DFT results

La4Bi2S9 [#62], S antisite on the Bi site (S_Bi), 4c site (0.06, 0.25, 0.57)
functional: r2SCAN+rVV10 with HSE06 band edges
(+/−) thermodynamic transition level above the valence band edge: 0.69 eV
(+/−) thermodynamic transition level below the conduction band edge: 1.01 eV

Ca2Au4Ga3Al [#115]
functional: r2SCAN
abs. cross section per particle volume (small sphere in water, 400–700 nm): 24 μm²/μm³
abs. cross section per particle volume (small sphere in water, 700–1350 nm): 5.0 μm²/μm³

LaPdPtSi [#129]
functional: r2SCAN
principal component of the electric field gradient at the lanthanum site: 1.41 ×10²¹ V/m²
La-site field-gradient asymmetry parameter: 0.00
magnitude of the La quadrupole coupling constant: 7.02 MHz
highest nuclear quadrupole resonance frequency of lanthanum: 1.50 MHz
Si-site field-gradient asymmetry parameter: 0.00

CsGdMnS3 [#63]
functional: r2SCAN+rVV10
average Bader charge of Cs: 0.82 e
average Bader charge of Gd: 1.91 e
average Bader charge of Mn: 1.13 e
average Bader charge of S: -1.29 e

α-Hf2O(PO4)2 [#12], n-type carriers
functional: r2SCAN+SOC
thermopower at room temperature for a doping level of 1e+18 cm⁻³: -641 μV K⁻¹
thermopower at room temperature for a doping level of 1e+19 cm⁻³: -442 μV K⁻¹
thermopower at room temperature for a doping level of 1e+20 cm⁻³: -245 μV K⁻¹
thermopower at room temperature for a doping level of 1e+21 cm⁻³: -59 μV K⁻¹

Nb3N [C2/m]
functional: r2SCAN
calculated band-gap energy: 0.00 eV

CaLaFe2O6(1 0 0) surface [#31], outermost layer CaLaO2, subsurface 2 O, from the bulk band edges
functional: HSE06
VBM depth below vacuum: 4.24 eV

La6Si2Bi [Immm]
functional: r2SCAN
Fermi-level DOS including spin-orbit effects: 0.70 per eV per atom

Mn3PSe8 [#166], for T = 600 K
functional: r2SCAN+rVV10
a-axis lattice thermal conductivity: 10 W/(m K)
phonon thermal conductivity along b: 10 W/(m K)
lattice part of the thermal conductivity along c: 1.0 W/(m K)

Ti2PdAg [#225]
functional: PBEsol
remark: without LO-TO splitting
maximum zone-center phonon frequency (no LO-TO splitting): 206 cm-1

MoMn3As3 [P2/m]
functional: r2SCAN+rVV10
volumetric mass density: 6.98 g/cm3
energy relative to competing phases: 45 meV atom⁻¹
cohesive energy of the solid: 4.00 eV/atom
total DOS at the Fermi energy: 0.39 per eV per atom

Cs2UO2Se2 [#12], for T = 300 K
functional: r2SCAN+rVV10
phonon thermal conductivity in the a direction inside one 100 nm grain: 0.98 W/(m K)
intragranular κ_lat along the b axis (grain size 100 nm): 1.8 W/(m K)
c-axis κ_ph within one 100 nm crystallite: 0.74 W/(m K)